HfNbN$_2$ (space group P$\bar{6}$m2, hexagonal) by PET-OMat-S (machine-learned potential) => unit cell volume 45.02 Å³, number of atoms in the cell 4